compound  space group  functional  result
SrCa2Cu  Cmcm  r2SCAN meta-GGA  E above hull 61 meV per atom; energy of cohesion 2.47 eV/atom; DOS(EF) 0.92 per eV per atom; γ_band 8.64 mJ/(mol K²); density 2.71 g/cc
Sc6Cu5In  Cmmm  r2SCAN meta-GGA  E above hull 31 meV per atom; energy of cohesion 4.13 eV/atom; DOS(EF) 0.60 per eV per atom; γ_band 17.0 mJ/(mol K²); density 5.42 g/cc
Y2Zn3  Cmcm  r2SCAN meta-GGA  E above hull 25 meV per atom; energy of cohesion 2.93 eV/atom; DOS(EF) 0.68 per eV per atom; γ_band 8.00 mJ/(mol K²); density 5.80 g/cc
Sr2Rh3PdAs4  P-4m2  r2SCAN meta-GGA  E above hull 47 meV per atom; energy of cohesion 4.39 eV/atom; DOS(EF) 0.57 per eV per atom; γ_band 13.5 mJ/(mol K²); density 7.74 g/cc
YSc2Mg8  C2/m  r2SCAN meta-GGA  E above hull 49 meV per atom; energy of cohesion 2.36 eV/atom; DOS(EF) 0.67 per eV per atom; γ_band 17.3 mJ/(mol K²); density 2.37 g/cc
HfCo4Si2  P42/mnm  r2SCAN meta-GGA  E above hull 79 meV per atom; energy of cohesion 5.40 eV/atom; DOS(EF) 0.71 per eV per atom; γ_band 11.69 mJ/(mol K²); density 8.97 g/cc; formation energy E_f calculated with spin–orbit coupling (SOC) -0.452 eV/atom
Pt2RhSe6  C2/m  r2SCAN+rVV10  E above hull 8 meV per atom; energy of cohesion 4.27 eV/atom; DOS(EF) 0.20 per eV per atom; γ_band 4.23 mJ/(mol K²); density 8.87 g/cc; formation energy E_f calculated with spin–orbit coupling (SOC) -0.457 eV/atom
Ca4CuAuN2  Amm2  r2SCAN meta-GGA  E above hull 56 meV per atom; energy of cohesion 3.91 eV/atom; DOS(EF) 0.08 per eV per atom; γ_band 1.52 mJ/(mol K²); density 4.81 g/cc; formation energy E_f calculated with spin–orbit coupling (SOC) -0.749 eV/atom